crystal & space group & case & functional & result \\
\hline
K2PtAs2 & Cmcm, #63 & element: Pt & r2SCAN, harmonic & first phonon band gap edge ratio from r2SCAN (upper/lower, 1 when there is no gap) 1.32; vibrational zero-point energy at the r²SCAN level 21.7 meV atom⁻¹; lattice vibrational entropy (r2SCAN, T = 298 K) 220.5 J/(mol K); centroid of the Pt-projected phonon DOS calculated with r2SCAN 83 cm⁻¹; Pt-sublattice mean force constant at the r2SCAN level 133 N/m; single-axis r.m.s. atomic displacement √⟨u²⟩ of Pt at T = 0 K (r2SCAN meta-GGA) 0.0428 Å \\
spinel MgCr2S4 & - & - & harmonic phonons (r2SCAN+rVV10, with PBEsol+U's Born charges) & first phonon band gap edge ratio from r2SCAN (upper/lower, 1 when there is no gap) 1.04; vibrational zero-point energy at the r²SCAN level 48.5 meV atom⁻¹; lattice vibrational entropy (r2SCAN, T = 298 K) 161.0 J/(mol K); r²SCAN-calculated harmonic lattice heat capacity C_v at 298 K 151.9 J/(mol K) \\
Li4Ga3AlGe4 & P-4m2, #115 & - & r2SCAN, harmonic & first phonon band gap edge ratio from r2SCAN (upper/lower, 1 when there is no gap) 1.08; vibrational zero-point energy at the r²SCAN level 41.2 meV atom⁻¹; lattice vibrational entropy (r2SCAN, T = 298 K) 332 J/(mol K) \\
Si3As4 & C2/m, #12 & - & r2SCAN, harmonic & first phonon band gap edge ratio from r2SCAN (upper/lower, 1 when there is no gap) 1.09; vibrational zero-point energy at the r²SCAN level 44.9 meV atom⁻¹; lattice vibrational entropy (r2SCAN, T = 298 K) 197.4 J/(mol K) \\